First-principles data

MgTaCo4Ga2 [P4/mmm] / PBEsol / unit cell volume (8 atoms) 98.57 Å³